HSE06 run on β-trisilicon tetranitride, N-site O (O_N) (remark: the host may rearrange around O_N(-3); some electrons of O_N(-3) may be the host's own) finished: net spin moment (charge -3) = 0 μB
HSE06 run on monoclinic hafnium dioxide, vacancy-Si pair (Vac_Hf–Si_Hf) (remark: the host may rearrange around Si_Hf–v_Hf(0); Si_Hf–v_Hf can rearrange into a lower defect) finished: net spin moment (charge 0) = 0 μB
HSE06 run on β-gallia, Hf-C pair (Hf_Ga–C_O) (remark: the host may rearrange around C_O–Hf_Ga(+3)) finished: net spin moment (charge +3) = 0 μB
HSE06 run on alpha-quartz germanium oxide, Hf-Al pair (Hf_Ge–Al_Ge) (remark: the host may rearrange around Al_Ge–Hf_Ge(+1)) finished: net spin moment (charge +1) = 2 μB
HSE06 run on tetragonal rutile stannic oxide, vacancy-Ga pair (Vac_O–Ga_Sn) finished: net spin moment (charge +2) = 1 μB, net spin moment (charge +1) = 0 μB
HSE06 run on zircon-type hafnium orthosilicate, O-site F (F_O) (remark: the host may rearrange around F_O(-1)) finished: net spin moment (charge -1) = 0 μB
HSE06 run on InP (indium(III) phosphide), Se-C pair (Se_P–C_P) finished: net spin moment (charge 0) = 0 μB
HSE06 run on diamond-cubic Ge in Fd-3m, Al on Ge's site next to P on Ge's site finished: net spin moment (charge 0) = 0 μB
HSE06 run on cubic indium sesquioxide, F-Mo pair (F_i–Mo_In) (remark: Mo_In–F_i(+2) is lower with its parts further apart) finished: net spin moment (charge +2) = 0 μB
HSE06 run on GaAs (gallium(III) arsenide), vacancy-B pair (Vac_As–B_Ga) (remark: B_Ga–v_As can rearrange into a lower defect) finished: net spin moment (charge +3) = 0 μB, net spin moment (charge +1) = 0 μB
HSE06 run on zinc-blende SiGe in F-43m, P on Si's site next to Sb on Si's site, an ordered alloy finished: net spin moment (charge +2) = 0 μB, net spin moment (charge +1) = 1 μB
HSE06 run on wurtzite ZnO in P63mc, N on O's site next to Si on Zn's site finished: net spin moment (charge +1) = 0 μB
HSE06 run on monoclinic zirconium oxide in P21/c, F interstitial (F_i) (remark: F_i can rearrange into a lower defect) finished: net spin moment (charge -1) = 0 μB
HSE06 run on AlN (aluminium nitride), N-Si pair (N_i–Si_Al) (remark: the host may rearrange around Si_Al–N_i(-2)) finished: net spin moment (charge -2) = 0 μB
HSE06 run on diamond (carbon), Sn-vacancy complex (Vac_C–Sn_C) finished: net spin moment (charge +2) = 0 μB, net spin moment (charge +1) = 1 μB, net spin moment (charge 0) = 2 μB, net spin moment (charge -1) = 1 μB, net spin moment (charge -2) = 0 μB
HSE06 run on 4H-carborundum, F-Ti pair (F_i–Ti_Si) finished: net spin moment (charge +1) = 0 μB, net spin moment (charge -1) = 0 μB
HSE06 run on CaF2 in Fm-3m, vacancy of Ca next to interstitial F finished: net spin moment (charge 0) = 1 μB, net spin moment (charge -1) = 0 μB, net spin moment (charge -2) = 1 μB
HSE06 run on quartz (silicon dioxide) in P3221, Zr-Mg pair (Zr_Si–Mg_Si) finished: net spin moment (charge -2) = 0 μB
HSE06 run on sapphire (aluminium oxide), Y-Cl pair (Y_Al–Cl_O) finished: net spin moment (charge +2) = 1 μB, net spin moment (charge +1) = 0 μB
HSE06 run on molybdenite (molybdenum(IV) sulfide) in P63/mmc, W-N pair (W_Mo–N_S) finished: net spin moment (charge 0) = 1 μB, net spin moment (charge -1) = 0 μB
HSE06 run on GaN (gallium(III) nitride), Zn-Sc pair (Zn_Ga–Sc_Ga) finished: net spin moment (charge 0) = 1 μB, net spin moment (charge -1) = 0 μB
HSE06 run on 2H-tungsten disulphide, H-vacancy pair (H_i–Vac_W) finished: net spin moment (charge 0) = 1 μB, net spin moment (charge -2) = 1 μB
HSE06 run on 2H-tungsten(IV) selenide, H-P pair (H_i–P_Se) finished: net spin moment (charge 0) = 0 μB
HSE06 run on ordered Hf0.5Zr0.5O2 in Pc, Hf-site Sr (Sr_Hf), ordered alloy finished: net spin moment (charge 0) = 0 μB, net spin moment (charge -2) = 0 μB